First-principles data

We ran PBEsol on CaMg3Se4 in Cm (remark: doubtful: the cell and its end members may not have kept one structure) and found that its mixing energy relative to MgSe and CaSe in the P63mc structure is 63.51 meV atom⁻¹.